First-principles data

GGA-PBEsol run on trigonal BiInF6 (space group P3, No. 143) (remark: doubtful: it relaxed to a cell whose proportions differ from the given one's by over 8%) finished: cell volume = 427.7 Å³, number of atoms in the cell = 24
SCAN run on perovskite KZnF3 finished: unit cell volume (5 atoms) = 65.45 Å³
GGA-PBE run on hexagonal NaInGeS4 (space group P63, No. 173) finished: cell volume (14 atoms) = 427.1 Å³
PBE+D3(BJ) run on trigonal Lu2Bi2AsCl (space group P3m1, No. 156) finished: cell volume (12 atoms) = 329.8 Å³, volume per atom = 27.48 Å³
r²SCAN run on Sc2Zr5O13 (space group R3) finished: cell volume (hexagonal axes, 120 atoms) = 1378 Å³
HISS+SOC run on cubic K3OI (space group Pm-3m, No. 221) finished: unit-cell volume (5 atoms) = 147.9 Å³
LDA run on monoclinic Na2YScS4 (space group P2/m, No. 10) finished: unit cell volume (8 atoms) = 160.5 Å³, volume per atom = 20.07 Å³
GGA-PBEsol run on monoclinic ordered Sn0.25Ge0.75S0.5Te0.25Se0.25 (space group Cm, No. 8) finished: volume of the conventional unit cell = 726.6 Å³, number of atoms in the cell = 32
LDA run on orthorhombic Sr2CaTa3O9 (space group Cmmm, No. 65) finished: volume of the conventional unit cell (Z = 2) = 378.9 Å³, volume per atom = 12.63 Å³
rSCAN run on monoclinic ordered Rb0.25K0.5Na0.25I (space group P2/m, No. 10) finished: conventional cell volume (8 atoms) = 349.0 Å³
r²SCAN run on cubic BaYFe4O7 finished: unit cell volume = 722.3 Å³, number of formula units Z = 4
HSE run on orthorhombic MgSiSbAs (space group I212121, No. 24) finished: conventional cell volume (Z = 4) = 424.8 Å³, volume per atom = 26.55 Å³
r²SCAN run on tetragonal TiNbRu2 (space group P4/mmm, No. 123) finished: unit cell volume = 60.61 Å³, number of formula units Z = 1, volume per atom = 15.15 Å³
GGA-PBEsol run on NbAu (space group Cmme) finished: conventional cell volume (Z = 4) = 136.9 Å³, volume per atom = 17.11 Å³
r²SCAN run on reedmergnerite (NaSi3BO8) finished: volume of the conventional unit cell = 294.3 Å³, number of atoms in the cell = 26
r²SCAN+rVV10 run on rhombohedral Tl3SbS3 (space group R3m, No. 160) finished: cell volume (hexagonal axes, 21 atoms) = 580.6 Å³, volume per atom = 27.65 Å³
GGA-PBEsol run on hexagonal LiAgGe (space group P63/mmc, No. 194) finished: volume of the conventional unit cell = 98.28 Å³, number of formula units Z = 2
HSE run on orthorhombic Ca2Au (space group Cmce, No. 64) finished: cell volume (Z = 4) = 415.0 Å³, volume per atom = 34.58 Å³
r²SCAN+rVV10 run on orthorhombic ordered AlSb0.2As0.8 (space group Imm2, No. 44) finished: unit cell volume = 478.0 Å³, number of atoms in the cell = 20, volume per atom = 23.90 Å³
GGA-PBEsol run on ScNbC2 (space group P4/mmm) finished: volume of the unit cell = 45.49 Å³, number of atoms in the cell = 4, volume per atom = 11.37 Å³
r²SCAN+rVV10 run on tetragonal BaMgSi3 (space group I-4m2, No. 119) finished: cell volume (10 atoms) = 221.9 Å³
GGA-PBE run on ZrNF (space group F-43m) finished: unit-cell volume (Z = 4) = 141.1 Å³
r²SCAN+D3(BJ) run on monoclinic Ga2Ge2O7 (space group C2/m, No. 12) finished: unit-cell volume (Z = 2) = 245.5 Å³, volume per atom = 11.16 Å³
r²SCAN+rVV10 run on orthorhombic Sn3O2(TeO3) (space group Cmc21, No. 36) finished: unit-cell volume = 676.4 Å³, number of formula units Z = 4
RPBE run on cubic double perovskite Ba2YNbO6 finished: conventional cell volume = 637.5 Å³, number of formula units Z = 4
r²SCAN+rVV10 run on monoclinic Y2GeTe4 (space group Cm, No. 8) finished: unit cell volume (Z = 18) = 4091 Å³, volume per atom = 32.47 Å³
PET-MAD-S 1.6 (machine-learned potential) run on Ga2Al3Sb5 (space group I-4m2) finished: unit-cell volume = 586.1 Å³, number of atoms in the cell = 20, volume per atom = 29.30 Å³
optB86b-vdW run on antifluorite Mg2Sn (space group Fm-3m) finished: volume of the unit cell = 310.2 Å³, number of formula units Z = 4
PET-MAD-S 1.6 (machine-learned potential) run on tetragonal Ta4In (space group I4/m, No. 87) finished: cell volume (Z = 2) = 186.4 Å³
r²SCANh run on rhombohedral CaMgTe2 (space group R-3m, No. 166) finished: unit cell volume (hexagonal axes, Z = 3) = 351.0 Å³, volume per atom = 29.25 Å³
PBE+D3(BJ) run on wurtzite AlSb finished: volume of the conventional unit cell (4 atoms) = 116.0 Å³, volume per atom = 29.01 Å³
optB88-vdW run on monoclinic PdSiS3 (space group C2/m, No. 12) finished: conventional cell volume (Z = 4) = 418.2 Å³, volume per atom = 20.91 Å³